Computed values

HSE06 run on scandium(III) telluride (Sc₂Te₃) (R3̄c, no. 167), temperature: 300 finished: maximum directional lattice thermal conductivity κ_lat at T = 300 K with the HSE06 hybrid functional = 5.24 W/m·K, average lattice thermal conductivity without isotope scattering at 300 K from the Boltzmann transport equation using HSE06 = 3.94 W/m·K, relative weight of the four-phonon channel in the scattering of phonons that carry heat, from HSE06-based Boltzmann transport at 300 K = 8.3 %, MFP below which phonons contribute 50% of κ_lat at 300 K (HSE06, BTE) = 47.7 nm, phonon thermal conductivity along a at 300 K from the BTE with HSE06 force constants = 3.19 W/m·K, phononic thermal conductivity κph parallel to the crystallographic b axis at 300 K from the BTE at the HSE06 level = 3.19 W/m·K